Simulation summary

RuLaGeO (#129) / r2SCAN+rVV10 / states at the Fermi level per eV per atom of its element (La 5d) 0.13 / states at the Fermi level per eV per atom of its element (La 4f) 0.041 / states at the Fermi level per eV per atom of its element (Ru 4d) 0.98 / states at the Fermi level per eV per atom of its element (Ge 4s) 0.041 / states at the Fermi level per eV per atom of its element (Ge 4p) 0.35 / states at the Fermi level per eV per atom of its element (O 2p) 0.045
Cu3Nb3C (#227) / r2SCAN / states at the Fermi level per eV per atom of its element (Nb 4d) 0.75 / states at the Fermi level per eV per atom of its element (Cu 3d) 0.14 / states at the Fermi level per eV per atom of its element (C 2p) 0.091
Ag2PdF (#187) / r2SCAN / states at the Fermi level per eV per atom of its element (Pd 4d) 0.82 / states at the Fermi level per eV per atom of its element (Ag 4d) 0.031 / states at the Fermi level per eV per atom of its element (F 2p) 0.033
Cu6ScO8Cl (Fm-3m) / r2SCAN / states at the Fermi level per eV per atom of its element (Cu 3d) 0.13 / states at the Fermi level per eV per atom of its element (Sc 3d) 0.012 / states at the Fermi level per eV per atom of its element (Cl 3p) 0.013 / states at the Fermi level per eV per atom of its element (O 2p) 0.12